First-principles data

* AgIn₂AsS₂ [I4̄m2], at 300 K: r2SCAN+rVV10 lattice thermal conductivity along the a axis 1.8 W m⁻¹ K⁻¹, lattice thermal conductivity along the b axis 1.8 W m⁻¹ K⁻¹, κ_lat (c axis) 0.67 W m⁻¹ K⁻¹
* potassium tetrachlorocobaltate [P2₁/m]: r2SCAN+U+rVV10 electron effective mass for density of states calculations 17 m₀, conduction-band effective DOS at 300 K 1.7e+21 cm⁻³, E(next same-spin CB) − E(lowest CB) 0.00 eV, m_h* 11 m₀, m_dh* 10 m₀, N_v at 300 K 8e+20 cm⁻³
* Li2Cu3 [P-1]: PBEsol shear modulus of elasticity 29 GPa, Young's modulus 76 GPa
* La₄SnSb₂ [I4̄2d]: r2SCAN+rVV10 D(E_F) 1.09 per eV per atom
* Y3CuAl3Sn2 [P-62m]: r2SCAN shear modulus of elasticity 47.1 GPa, Young's modulus 118 GPa, Poisson ratio 0.25, ρ 5.49 g/cm^3, incompressibility K 77.9 GPa, Ranganathan–Ostoja-Starzewski anisotropy index 0.51
* FeB-type TiSi [Pnma], dilute Zn solute: r2SCAN enthalpy of solution of Zn 0.54 eV, ΔH_sol(Zn) at saturation 0.56 eV, Zn impurity relaxation volume Ω_rel 2.7 Å³
* La₂Ru₂B₂C [C2/m]: r2SCAN C44 29.6 GPa, C55 51.3 GPa, C66 52.7 GPa, C15 7.1 GPa, C25 10.3 GPa, C35 -6.6 GPa
* AlTiNS₂ [P3̄m1]: PET-MAD, harmonic, on a structure that the potential relaxed and DFT didn't wavenumber of the lowest-lying q = 0 optical phonon computed with an ML potential (negative for an unstable mode) 4 cm^-1, MLIP highest zone-center phonon frequency without the non-analytical correction 803 cm^-1, MLIP-predicted frequency of the softest cell-doubling mode (negative for an unstable mode) 2 cm^-1, wavenumber of the largest imaginary mode from a machine-learned force field (written as negative, 0 if absent) 0 cm^-1, maximum phonon frequency (machine-learning potential) 803 cm^-1, average phonon frequency from a machine-learning interatomic potential 337 cm^-1
* NaCl-type dysprosium bismuthide: r2SCAN+rVV10 V/N 30.7 Å^3/atom
* PdAuZn2 [P4/mmm]: r2SCAN C11 150 GPa, C12 148 GPa, C13 143 GPa, C33 154 GPa, C44 62.9 GPa, C66 71.4 GPa
* orthorhombic yttrium fluoride: PBE calculated band gap 7.61 eV
* BiMnO(AsO₄) [P1̄]: r2SCAN+U shear modulus of elasticity 31.4 GPa, Young's modulus 80.5 GPa, Poisson ratio 0.28, ρ 6.25 g/cm^3, incompressibility K 57.0 GPa, Ranganathan–Ostoja-Starzewski anisotropy index 2.1
* Y₂Te₂S [R3̄m], elements: metals: r2SCAN (remark: another defect is cheaper) lowest antisite pair formation energy 5.46 eV
* Rh6Sn5B2 [P-62m]: r2SCAN electric field gradient V_zz at Rh -4.17 ×10²¹ V/m², EFG asymmetry (Rh) 0.59
* Mg6Ge2Si [Immm], at 600 K: r2SCAN phonon frequency at 50% of cumulative κ_lat (grain size 100 nm) 95 cm^-1, phonon frequency at 90% of cumulative κ_lat (grain size 100 nm) 223 cm^-1
* Ba₂Cd₂As₂S [R3̄m]: r2SCAN+rVV10 V/N 28.8 Å^3/atom